trigonal WZr2SnSe8 [P3m1] by rev-vdW-DF2 -> volume of the unit cell (Z = 1) 289.4 Å³
Tl2Bi2SnS6 [P-31m] by r2SCAN+rVV10 -> volume of the unit cell (Z = 1) 301.6 Å³
hexagonal Nb3AlO6 [P63/mcm] by r²SCAN -> volume of the unit cell 218.4 Å³, number of formula units Z 2
triclinic Ba2Cl3F13 [P1] by r²SCAN -> volume of the unit cell (18 atoms) 335.5 Å³
BaInAlSi [Pmn21] by r²SCAN -> volume of the unit cell 1745 Å³, number of atoms in the cell 64, volume per atom 27.27 Å³
monoclinic AlGa2TiP4 [Pm] by GGA-PBE -> volume of the unit cell (Z = 1) 170.8 Å³, volume per atom 21.35 Å³
cubic AlZnCuNi [F-43m] by r²SCAN -> volume of the unit cell 194.2 Å³, number of atoms in the cell 16
Ta2V3B6 [Cmmm] by r²SCAN -> volume of the unit cell (Z = 2) 209.7 Å³
tetragonal Al3W2 [I4/mmm] by r²SCAN -> volume of the unit cell 153.2 Å³, number of atoms in the cell 10, volume per atom 15.32 Å³
monoclinic B5P2AsBi2 [C2] by PET-OMat-S (machine-learned potential) -> volume of the unit cell 306.5 Å³, number of atoms in the cell 20, volume per atom 15.33 Å³
Sr2HfLaO6 [Fm-3m] by MACE-MPA-0 (machine-learned potential) -> volume of the unit cell (40 atoms) 672.0 Å³
orthorhombic Mo3HfN4 [Cmmm] by SevenNet-0 (machine-learned potential) (remark: doubtful: it relaxed to a cell whose proportions differ from the given one's by over 8%) -> volume of the unit cell (16 atoms) 165.1 Å³, volume per atom 10.32 Å³
monoclinic V3ZnO8 [P21/m] by r2SCAN+U -> volume of the unit cell 303.8 Å³, number of atoms in the cell 24
velikite (SnHgCu2S4) by r²SCAN -> volume of the unit cell 341.2 Å³, number of formula units Z 2
trigonal Sn3V2S6Se4 [P3m1] by r2SCAN+D3(BJ) -> volume of the unit cell 333.2 Å³, number of formula units Z 1
orthorhombic Mg6S5Te [C222] by GGA-PBEsol -> volume of the unit cell 578.3 Å³, number of formula units Z 2, volume per atom 24.10 Å³
Cu8Al15VO32 [C2/m] by r2SCAN+U -> volume of the unit cell 1054 Å³, number of formula units Z 2, volume per atom 9.410 Å³
monoclinic Al2K2S3Te [C2] by r²SCAN -> volume of the unit cell (16 atoms) 448.6 Å³
monoclinic Bi3SnTi6Cs [C2/m] by r2SCAN+rVV10 -> volume of the unit cell (44 atoms) 1062 Å³, volume per atom 24.14 Å³
ZrIn3 [I4/mmm] by HSE -> volume of the unit cell 178.1 Å³, number of formula units Z 2
orthorhombic Sc4AsSe3 [Cmmm] by PET-OMAD-S (machine-learned potential) -> volume of the unit cell 315.1 Å³, number of formula units Z 2
Cu2MnSiS3Se [Cm] by MACE-MPA-0 (machine-learned potential) -> volume of the unit cell (16 atoms) 310.5 Å³
tetragonal Ir5TiP [P4/mmm] by HISS -> volume of the unit cell 97.83 Å³, number of formula units Z 1, volume per atom 13.98 Å³
orthorhombic Au4K2Rb4BrCl [Imm2] by PBEsol+D3 -> volume of the unit cell 680.5 Å³, number of formula units Z 2
cubic GaNb3 [Pm-3m] by GGA-PBEsol -> volume of the unit cell (4 atoms) 66.84 Å³
C22H32N2O11 [P1] by r2SCAN+rVV10 -> volume of the unit cell 578.2 Å³, number of atoms in the cell 67, volume per atom 8.630 Å³
rhombohedral Pd3Ca2Ge [R-3m] by SevenNet-0 (machine-learned potential) -> volume of the unit cell (hexagonal axes, Z = 3) 344.0 Å³
rhombohedral ZrBaO3 [R-3c] by r²SCAN -> volume of the unit cell (hexagonal axes, Z = 6) 446.1 Å³, volume per atom 14.87 Å³
triclinic Hg2ZnMg3S4Se2 [P1] by r²SCAN -> volume of the unit cell (Z = 1) 290.3 Å³
monoclinic BaGeAs2O8 [C2/m] by r2SCAN+D3(BJ) -> volume of the unit cell (Z = 2) 330.7 Å³
WNiRu [P21/m] by r²SCAN -> volume of the unit cell 158.9 Å³, number of atoms in the cell 12
rhombohedral Sn2InCuO6 [R3] by GGA-PBEsol -> volume of the unit cell (hexagonal axes) 372.5 Å³, number of formula units Z 3